Simulation summary

| Formula | Symmetry | Case | Functional | Median free path (heat carriers) [nm] | Median speed (heat carriers) [km/s] | Median lifetime (heat carriers) [ps] |
|---|---|---|---|---|---|---|
| cubic AlTi<sub>3</sub>C<sub>4</sub> | #221 | evaluated at temperature T = 600 K | r2SCAN meta-GGA | 20 | 5.1 | 4.0 |
| tetragonal BiAlNi<sub>2</sub>Zr<sub>2</sub> | #122 | evaluated at temperature T = 600 K | r2SCAN meta-GGA | 33 | 2.8 | 11 |
| orthorhombic BaB<sub>2</sub>Se<sub>6</sub> | #64 | evaluated at temperature T = 300 K | r2SCAN meta-GGA | 2.3 | 1.3 | 1.9 |
| triclinic CaSi<sub>2</sub>O<sub>5</sub> | #2 | evaluated at temperature T = 600 K | r2SCAN meta-GGA | 14 | 4.5 | 2.8 |